Calculated properties

Cr7Te8 [C2/m, #12] was studied in PBEsol, where its mean distance from the Te site to its first shell of neighbours equals 2.748 Å.